Computed values

Mg2SiGeO6 (space group C2/m) / MACE-MPA-0 (machine-learned potential) / unit cell volume 178.5 Å³ / number of formula units Z 2